First-principles data

## AlC$_{2}$SbZr$_{4}$ (space group P-6m2)
DFT (PBEsol) results
unit cell volume: 137.8 Å³
number of formula units Z: 1

## AsGaInN (space group Pmm2)
MACE-MPA-0 (machine-learned potential) results
remark: doubtful: it relaxed to a cell whose proportions differ from the given one's by over 8%
unit cell volume (4 atoms): 75.99 Å³

## BiBrS (space group P3m1)
MACE-MPA-0+D3(BJ) (machine-learned potential) results
cell volume V (Z = 1): 90.74 Å³

## D03 Fe3Ga (space group Fm-3m)
r²SCANh results
unit cell volume: 200.8 Å³
number of atoms in the cell: 16
volume per atom: 12.55 Å³

## AlClScTe$_{3}$ (space group P-3m1)
r²SCAN+D4 results
unit cell volume (12 atoms): 376.6 Å³

## CdCo$_{4}$In$_{3}$ (space group P4/mmm)
r²SCAN+rVV10 results
volume of the conventional unit cell: 115.6 Å³
number of atoms in the cell: 8

## Ba$_{3}$CdN$_{2}$O (space group P4/mmm)
DFT-LDA results
unit cell volume (7 atoms): 153.7 Å³

## Bi$_{2}$CdSr (space group I4/mmm)
r²SCAN+rVV10 results
volume of the conventional unit cell (16 atoms): 495.2 Å³

## Sc4CS3 (space group I4/mmm)
DFT-LDA results
cell volume V (16 atoms): 248.7 Å³
volume per atom: 15.54 Å³

## Cd$_{3}$MgSeTe$_{3}$ (space group P3m1)
LAK results
volume of the unit cell: 280.2 Å³
number of atoms in the cell: 8

## CNNb$_{2}$ (space group P3m1)
PET-OMAD-S (machine-learned potential) results
remark: doubtful: it relaxed to a cell whose proportions differ from the given one's by over 8%
unit cell volume: 53.73 Å³
number of formula units Z: 1

## B$_{3}$Mo (space group R-3m)
r²SCAN+SOC results
unit cell volume (hexagonal axes): 219.5 Å³
number of formula units Z: 6
volume per atom: 9.144 Å³

## As$_{2}$CaCuNi (space group I-4m2)
r2SCAN meta-GGA results
unit cell volume (Z = 2): 168.8 Å³
volume per atom: 16.88 Å³

## FeMn$_{2}$O$_{5}$ (space group Cmcm)
r²SCAN+rVV10 results
volume of the unit cell (Z = 4): 344.0 Å³

## Al4NAs3 (space group R3m)
MACE-MPA-0 (machine-learned potential) results
unit cell volume (hexagonal axes, 24 atoms): 479.5 Å³

## ordered MgTe$_{0.25}$Se$_{0.75}$ (space group P-43m)
DFT (PBEsol) results
cell volume: 222.7 Å³
number of atoms in the cell: 8